{"formula": "Ti4C2SeS", "sg": "P-6m2, #187", "xc": "r2SCAN", "L* value": 71, "redness (a*)": 3, "CIELAB yellow-blue coordinate b*": 10, "CIELAB chroma C*": 11}